formula, symmetry, system, method, result, measured
RbH₂AsO₄, "Fdd2, no. 43", -, r²SCAN, average Bader volume of Rb 27.0 Å³; average Bader volume of H 1.3 Å³; average Bader volume of As 8.3 Å³; average Bader volume of O 18.6 Å³, -
ordered Hf₀.₅Ti₀.₅Se₃, "Pm, no. 6", -, rVV10, frequency of the lowest Γ-point optical mode (negative values denote imaginary frequencies) 37.66 1/cm, -
SnFeBi₂O₆, "P2₁/c, no. 14", -, r2SCAN+U, 44 component of the elastic stiffness tensor in Voigt notation 75.0 GPa; 55 component of the elastic stiffness tensor in Voigt notation 67.9 GPa; 66 component of the elastic stiffness tensor in Voigt notation 38.8 GPa; 15 component of the elastic stiffness tensor in Voigt notation 12.2 GPa; 25 component of the elastic stiffness tensor in Voigt notation 6.5 GPa; 35 component of the elastic stiffness tensor in Voigt notation 7.3 GPa, -
SnSb₂F₈, "C2/m, no. 12", 121Sb Mössbauer resonance, r2SCAN+rVV10, Sb isomer shift δ (vs. InSb) -7.67 mm/s; Sb Mössbauer quadrupole coupling constant e²qQ 12.21 mm/s; principal EFG component Vzz at the Sb site -27.8 ×10²¹ V/m²; asymmetry parameter of the electric field gradient at Sb 0.84, -
AlLaRaO₄, "P2₁2₁2₁, no. 19", -, r²SCAN, nearest-neighbour Al–O distance 1.75 Å; nearest-neighbour La–O distance 2.38 Å; nearest-neighbour Ra–O distance 2.64 Å, -
ordered Mg₀.₅Cd₀.₅Mn₂Te₃, "P3m1, no. 156", cell parameters taken from MgCdZn₄Te₆, HSEsol, calculated band-gap energy 1.4 eV, -
Ta₂Hf₂N₃, "I4/mmm, no. 139", -, GGA-PBEsol, density 14.78 g/cm3; energy above the lowest-energy combination of other phases 110 meV atom⁻¹; electronic DOS g(EF) 0.44 per eV per atom, -
6H-SiC, P63mc, +1.5% shear strain between [1-100] and [11-20], B3PW91, photon energy at which the absorption coefficient reaches 10 μm⁻¹ 5.885 eV; spectral reflectance at 589 nm 18.27 %; index of refraction at 589 nm 2.493; extinction coefficient κ (λ = 589 nm) 0.000; index of refraction at 193 nm 3.500; extinction coefficient κ (λ = 193 nm) 0.285, "unstrained SiC (6H, P63mc): refractive index 2.8 (at 400 nm)"
HgCu₁₂Sr₅Si₆Se₂₄, "C2, no. 5", -, r²SCAN, bulk modulus B0 34 GPa, -
C₁₆H₁₂Cd₃N₂O₁₆, "P1̄, no. 2", -, r2SCAN+rVV10, electron band mass 4.90 m_e, -
Al₈Ga₈MnMg₇O₃₂, "C2, no. 5", -, HSE, calculated band-gap energy 3.0 eV, -
Sc3RuSi3, C2/m, -, r²SCAN, G-modulus 78.0 GPa; Young's modulus 193 GPa; Poisson's ratio ν 0.24; density 4.36 g/cm3; bulk modulus of elasticity 122 GPa; universal anisotropy index (5G_V/GR + KV/KR − 6) 0.12, -